Computed values

According to r²SCAN, titanium pyroarsenate [P21/c] has a unit cell volume of 548.8 Å³ and a number of atoms in the cell of 40.

At the PBE level, MoSi [P213] shows a cell volume (8 atoms) of 116.1 Å³.

At the rev-vdW-DF2 level, tetragonal lead titanate [P4mm] shows a unit-cell volume (Z = 1) of 63.92 Å³ and a volume per atom of 12.78 Å³.

According to r2SCAN+U, VCr3Na3O8 [C2] has a conventional cell volume (Z = 2) of 324.9 Å³.

At the AM05 level, L12 Pd3V shows a unit cell volume of 56.28 Å³ and a number of atoms in the cell of 4.

According to vdW-DF3-opt2, ilmenite (iron(II) titanate) has a unit-cell volume (hexagonal axes) of 307.5 Å³, a number of formula units Z of 6 and a volume per atom of 10.25 Å³.

According to MACE-MPA-0 (machine-learned potential), TiHf3Ca4O11 [Pm] has a unit-cell volume (Z = 1) of 259.4 Å³.

At the rigid-ion Morse (force field) level, clinoenstatite-type magnesium metagermanate shows a cell volume V of 464.3 Å³, a number of formula units Z of 8 and a volume per atom of 11.61 Å³.

At the r²SCAN level, NdThOs3Si3 [P4/nmm] shows a unit cell volume (16 atoms) of 297.9 Å³ and a volume per atom of 18.62 Å³.

At the B3LYP level, Ba3As2O2Se6 [P-3m1] shows a unit cell volume (13 atoms) of 407.0 Å³ and a volume per atom of 31.31 Å³.

At the r²SCAN level, Co5Y3Ca2C5 [Pmmm] shows a volume of the unit cell (Z = 2) of 468.3 Å³.

According to r2SCAN+rVV10, lithium metaborate dihydrate [P21] has a conventional cell volume (Z = 2) of 155.0 Å³ and a volume per atom of 7.750 Å³.

At the PBEsol level, Ta2Rh3 [Fdd2] shows a volume of the conventional unit cell of 607.0 Å³ and a number of formula units Z of 8.

According to r2SCAN+rVV10, vanadium dioxide chloride [P4/n] has a unit-cell volume (Z = 8) of 557.4 Å³ and a volume per atom of 17.42 Å³.

At the r²SCAN level, LaBeSi [P63/mmc] shows a volume of the conventional unit cell of 123.2 Å³ and a number of atoms in the cell of 6.

According to MACE-MPA-0 (machine-learned potential), Na4OBr2 [I4/mmm] has a volume of the conventional unit cell (Z = 2) of 313.8 Å³.

According to GFN1-xTB (tight binding), WNbS4 [P2/m] has a volume of the conventional unit cell (6 atoms) of 97.87 Å³.

According to r²SCAN, IrRh4Sr2B4 [Fmmm] has a unit-cell volume (44 atoms) of 627.0 Å³.

According to HSE06, ordered PbS0.5Te0.5 [P-1] has a unit cell volume (8 atoms) of 242.6 Å³.

According to BEEF-vdW, LaAuS2 [Pnnm] has a unit-cell volume (8 atoms) of 210.5 Å³ and a volume per atom of 26.32 Å³.

According to r2SCAN+rVV10, Zn3SbI3 [Pm] has a unit cell volume of 232.1 Å³, a number of atoms in the cell of 7 and a volume per atom of 33.16 Å³.

According to r²SCAN, Ga2AuAgSe4 [Ama2] has a unit cell volume of 800.9 Å³, a number of atoms in the cell of 32 and a volume per atom of 25.03 Å³.

At the PBE level, InPO3 [P-43m] shows a unit cell volume of 587.4 Å³ and a number of atoms in the cell of 20.

At the rev-vdW-DF2 level, In2Al2As3Bi [R3m] shows a volume of the unit cell (hexagonal axes, Z = 3) of 678.6 Å³.